Calculated properties

According to r2SCAN, MgTiV2N4 [Pmma] has a volume of the unit cell of 142.4 Å³, a number of atoms in the cell of 16 and a volume per atom of 8.900 Å³.
According to r²SCAN+rVV10, Zn$_{4}$Cu$_{2}$Mg [R$\bar{3}$m] has a volume of the conventional unit cell (hexagonal axes) of 285.9 Å³ and a number of atoms in the cell of 21.